DFT results

HSE06 predicts that MnBAsO (Pmc21) has a calculated energy gap of 0.00 eV. SevenNet-l3i5 (machine-learned potential) gives FeNiP (P4/nmm) a ΔHf of -0.52 eV/atom. r2SCAN+rVV10 predicts that La4BiTe2S (P2/m) has a S quadrupolar coupling magnitude of 0.996 MHz and a highest nuclear quadrupole resonance frequency of sulfur of 0.498 MHz. r2SCAN shifted to the HSE06 gap predicts that BaCrOsO6 (P312) has a photon energy hν at the 10 per micron onset of direct absorption of 1.33 eV and an ideal PCE at 0.5 μm absorber thickness (direct transitions only) of 23.0 %. r2SCAN predicts that Sr2Pd3P3 (Immm) has an absorptive part ε2 of the interband dielectric function averaged from 800 to 2500 nm of 20. r2SCAN predicts that the (110) face of CrSnO4 (Cmmm) (terminated by O over Sn) has a work function φ of 7.73 eV. r2SCAN+rVV10 gives a film of Rh(111) on α-cristobalite-structured SiO2(101) an interfacial distance of 2.26 angstrom. r2SCAN gives Rh4AuSn3 (P4/mmm) an electronic DOS in a window of about ±0.2 eV centered on the Fermi energy of 0.393 states/eV per atom. r2SCAN predicts that La2MgZn6 (P-3m1) has a real part of the dielectric constant at a wavelength of 633 nm of -11 and an ε″(633 nm) of 19. r2SCAN shifted to the HSE06 gap gives RbSr2NpO6 (P21/c) a photon energy hν at the 1 per micron onset of direct absorption of 3.31 eV, a calculated blueshift of the absorption onset from the bandgap of 0.13 eV, a photon energy hν at the 10 per micron onset of direct absorption of 4.41 eV, a coefficient of direct absorption for 589 nm light of 0.00 per μm and an ideal PCE at 0.5 μm absorber thickness (direct transitions only) of 1.4 %. r2SCAN predicts that MnNiV2O7 (C2) (remark: not the ground state; doubtful) has an electron effective mass of 2.48 mₑ. r2SCAN gives SrLaAuZn (P4mm) an ε″ (interband, 0.5 eV) of 91, an ε″ (interband, 0.75 eV) of 53, an ε″ (interband, 1 eV) of 32, an ε″ (interband, 1.25 eV) of 25, an ε″ (interband, 1.5 eV) of 17 and an ε″ (interband, 2 eV) of 12. r2SCAN gives TiOsGe (Ima2) a density of 11.5 g/cc. PBEsol gives ScAgZnAl (F-43m) a lowest zone-center optical phonon frequency (negative if imaginary) of 121.0 cm-1. HSE06 predicts that C10H17NO6 (P21) has a calculated energy gap of 6.29 eV. LDA gives LaCr2Si2C (P4/mmm) an electronic DOS in a window of about ±0.2 eV centered on the Fermi energy of 0.713 states/eV per atom. r2SCAN+U gives YMnW2O8 (P-1) an electron effective mass mn* (density of states) of 6.3 mₑ, a CB effective density of states at room temperature of 4e+20 cm⁻³, an energy distance to the next-lowest conduction band with the same spin orientation of 0.03 eV, a valence-band hole effective mass of 9.3 mₑ, a hole density-of-states effective mass of 6.1 mₑ and an effective density of states in the valence band at room temperature of 3.8e+20 cm⁻³. r2SCAN gives RbK5AsBi (P-6m2) a calculated energy gap of 0.24 eV. r2SCAN gives ordered BeTe0.5S0.5 (I-42d) a largest linear electro-optic coefficient of 0.45 pm/V and a largest EO figure of merit n³r of 6.96 pm/V. CAM-B3LYP gives ε-TeI4 (r2SCAN+rVV10 optimized structure) a calculated minimum direct band gap of 4.62 eV. r2SCAN+U+rVV10 shifted to the HSE06 gap gives Cs3ZnMn2Cl9 (R3m) a static refractive index n(0) of 1.77, an optical dielectric constant of 3.14, a n(589 nm) of 1.80, a double refraction at long wavelengths of 0.011, an optical anisotropy Δn (589 nm) of 0.012 and a V-number of 41. HSE06 gives Cs3SiTe3 (C2/m) a calculated energy gap of 2.50 eV. r2SCAN+rVV10 gives CrNbTe5 (P21/m) a Te 5p orbital occupancy per atom of 4.2 and a band center ε_5p − EF of occupied Te states of -3.25 eV. r2SCAN gives AgCuTiTe3 (C2/m) a density of 6.60 g/cc, an energy above the lowest-energy combination of other phases of 35 meV/atom and an energy of cohesion of 3.48 eV/atom.